| formula | space group | case | theory | remark | result |
|---|---|---|---|---|---|
| Mg2CrTaO6 | P21/m | - | r2SCAN+U | - | bulk/shear modulus ratio 1.78; longitudinal sound velocity 7.38 km s⁻¹; shear sound velocity 4.18 km s⁻¹; average sound speed v_avg 4.65 km s⁻¹; T_D 638 K; κ_min 1.9 W/m-K |
| InF3(10-14) [R-3c] on La2SiO5(10-1) [P21/c] | - | - | r2SCAN+rVV10 with HSE06 band edges | - | valence-band offset (InF3 minus La2SiO5) -2.78 eV; conduction-band offset (InF3 minus La2SiO5) -2.58 eV |
| manganese(II) fluorosulfate | P-3, #147 | - | r2SCAN+U+rVV10 | - | n-type DOS effective mass 0.60 m_e; N_C (300 K) 1.2e+19 cm^-3; energy offset of the next same-spin conduction band 0.32 eV; effective mass (holes) 7.2 m_e; density of states effective mass of holes 11 m_e; hole effective density of states (Nv) at 300 K 8.9e+20 cm^-3 |
| TlDyCdCl6 | P-31c, #163 | - | r2SCAN+rVV10 | - | number of 3p electrons per chlorine atom in filled states 5.5; occupied Cl 3p band center relative to the valence band maximum -1.89 eV |
| strontium hexagallate magnetoplumbite | - | oxygen monovacancy, Wyckoff position 6h (0.82, 0.64, 0.25) | r2SCAN with HSE06 band edges | further charges may be stable; By its imaginary polar vibration the perfect crystal would distort at 0 K, and these numbers are for the undistorted form | zero-phonon energy for hole capture at a centre of charge +1 2.37 eV; relaxation energy E_rel (hole capture, initial charge +1) 1.07 eV; average phonon energy ⟨ħω⟩ for hole trapping at a defect of charge +1 49 meV; lower bound on the Huang–Rhys factor S for hole capture in charge state +1 21.6; classical NMP hole-capture barrier (initial charge state +1) 0.40 eV; peak emission energy E_em for hole capture at charge +1 (if radiative) 1.31 eV |
| LaBi2TaO7 | Imma, #74 | - | r2SCAN | - | energy above hull (E_hull) 80 meV/atom; E_coh per atom 5.73 eV atom⁻¹; mass per unit volume 8.57 g/cm3; formation energy per atom including spin-orbit coupling -2.329 eV atom⁻¹ |
| Zr2IrSi | P21/m | - | r2SCAN | - | V/N 18.7 Å³/atom |
| Nb5VSb2 | P-4m2, #115 | - | r2SCAN | - | imaginary part of the interband dielectric function at 0.5 eV 88; imaginary part of the interband dielectric function at 0.75 eV 57; imaginary part of the interband dielectric function at 1 eV 42; imaginary part of the interband dielectric function at 1.25 eV 43; imaginary part of the interband dielectric function at 1.5 eV 37; imaginary part of the interband dielectric function at 2 eV 31 |
| LiNiU2S5 | Cmc21, #36 | - | r2SCAN | - | electric field gradient (EFG) V_zz at lithium nuclei -0.04 ×10²¹ V/m²; electric field gradient (EFG) V_zz at nickel nuclei 5.46 ×10²¹ V/m²; EFG asymmetry parameter η at the Ni site 0.56; Ni quadrupolar coupling constant C_Q (absolute value) 21.4 MHz; highest Ni NQR frequency 11.2 MHz |
| La3Ir2In3 | P-62m, #189 | - | r2SCAN | - | imaginary part of the interband dielectric function at 3 eV 15; imaginary part of the interband dielectric function at 5 eV 7.8 |
| Sc3AlO | Pm-3m, #221 | +1.5% (111) biaxial strain | r2SCAN | - | lattice parameter along the a axis 4.413 Å; mass per unit volume 3.438 g/cm3; avg. NN distance r_NN 2.384 Å; min. O–1NN distance 2.206 Å; distance from oxygen to the furthest atom in its first coordination sphere 2.206 Å; out-of-plane strain normal to (111) -0.831 % |
| SrPd5Sn3 | Cmcm, #63 | - | r2SCAN | - | V/N 21.2 Å³/atom |
| K2MgZn2Se4 | C2/m | - | r2SCAN | - | V/N 25.2 Å³/atom |
| NbRuP | Pnma, #62 | - | r2SCAN+SOC | The undoped crystal's own electrons and holes change the coefficient by 10 μV/K or more up to 10²¹ per cm³ at 300 K, up to 10²¹ at 600 K and up to 10²¹ at 900 K, and the second set's often at heavier doping and lower temperature too. Those values, of which some even have their sign reversed, hang on the overlap, and on giving electrons and holes the same relaxation time. r2SCAN can close a real gap. HSE06 gives these bands no gap | undoped Seebeck coefficient at 300 K in the density-of-states scattering model -10 uV/K; undoped Seebeck coefficient at 600 K in the density-of-states scattering model -8 uV/K; undoped Seebeck coefficient at 900 K in the density-of-states scattering model -5 uV/K |
| Ba2ScO3F | I4mm, #107 | - | r2SCAN | - | refractive index for light polarized perpendicular to the c axis 1.931; refractive index for polarisation parallel to the c-axis 1.889 |
| Li2BaSrBi2 | P-3m1, #164 | - | PBEsol | - | frequency of the lowest Γ-point optical mode (negative values denote imaginary frequencies) 51.80 cm-1 |